formula  symmetry  functional  Hill shear modulus [GPa]  E_Hill [GPa]  elastic constant C11 [GPa]  elastic constant C12 [GPa]  elastic constant C13 [GPa]  elastic constant C33 [GPa]
tetragonal CrB  I41/amd  PET-OMAD-S (machine-learned potential)  202.1  487.6  502.3  172.0  145.6  559.8